Computed values

crystal, functional, Ec(second layer) - Ec(first layer) [eV], calculated band gap of the first layer [eV], calculated band gap of the second layer [eV]
In0.1875Al0.6875Ga0.125N/In0.125Ga0.875N on GaN(10−10), HSE06 + spin-orbit coupling, -0.478, 3.73, 2.77